[PBEsol+DMFT] CaCoAuSiGe (space group Imm2), 1 + 1 superlattice: linear specific heat coefficient γ = 21.550 mJ/(mol K²)
[PBEsol+DMFT] (101) tetragonal Ru2CuAl3 surface (space group P4/mmm), 11.4 Å slab: linear specific heat coefficient γ = 7.374 mJ/(mol K²)
[PBEsol+DMFT] monoclinic Ni3Ag7 (space group C2/m): linear specific heat coefficient γ = 26.41 mJ/(mol K²)
[PBEsol+DMFT] hexagonal TiCoGe (space group P-6m2): linear specific heat coefficient γ = 12.816 mJ/(mol K²)